Calculated properties

We ran r2SCAN with spin-orbit coupling on BaMgPb [P4/nmm] and found that its Eg (r2SCAN+SOC) is 0.00 eV.